orthorhombic Zr$_{2}$Se$_{3}$S [Pmn2$_{1}$] was studied in r²SCAN+rVV10, where its average on-site IFC (Zr) equals 153 N/m, its average on-site IFC (Se) equals 114 N/m and its average on-site IFC (S) equals 121 N/m.
Ti3SnO8 [P2] was studied in r2SCAN, where its average on-site IFC (Ti) equals 327 N/m, its average on-site IFC (Sn) equals 402 N/m and its average on-site IFC (O) equals 219 N/m.
Cu2InGaO4 [P-3m1] was studied in r2SCAN, where its average on-site IFC (Cu) equals 169 N/m, its average on-site IFC (In) equals 330 N/m, its average on-site IFC (Ga) equals 205 N/m and its average on-site IFC (O) equals 227 N/m.
orthorhombic CuAsSe [Pbcn] was studied in r2SCAN, where its average on-site IFC (Cu) equals 76 N/m, its average on-site IFC (As) equals 151 N/m and its average on-site IFC (Se) equals 134 N/m.